First-principles data

* Y4AsS3 (I4/mmm): r²SCAN+SOC unit-cell volume 352.5 Å³, number of formula units Z 2
* Al2PBr (P-6m2): rev-vdW-DF2 volume of the unit cell (8 atoms) 207.0 Å³, volume per atom 25.87 Å³
* Li3AgPCl (R3m): GGA-PBEsol volume of the unit cell (hexagonal axes) 352.7 Å³, number of formula units Z 3
* AlOCl (Pmmn): optB86b-vdW unit cell volume 89.82 Å³, number of formula units Z 2
* CaLaPTe (R3m): GGA-PBEsol cell volume V (hexagonal axes) 346.5 Å³, number of formula units Z 3
* AlB3N4 (Imm2): PBE+D3(BJ) conventional cell volume (Z = 2) 165.0 Å³
* Ga2Al3PAs4 (Imm2): r²SCAN volume of the conventional unit cell 446.3 Å³, number of formula units Z 2, volume per atom 22.31 Å³
* BaPd2Zn2 (I4/mmm): r²SCAN volume of the conventional unit cell (10 atoms) 211.9 Å³